Crystal; Space group; Theory; Conventional cell volume [Å³]; Number of formula units Z
GdLu3S6; P21/m; r2SCAN meta-GGA; 444.0; 2